At the r²SCAN+D3(BJ) level, monoclinic C2F6Zn (P21/c) (at a pressure of 2 GPa) shows a calculated lowest direct bandgap of 6.478 eV.
At the DFT (r2SCAN) level, Li4SnS4 (Pnma) shows an ε_inf of 4.16, an ionic contribution to the dielectric constant of 6.27, an index of refraction of 2.04, a double refraction of 0.139, a sub-bandgap reflectance of 0.117 and an optical polarizability of 21.9 Å³ per formula unit.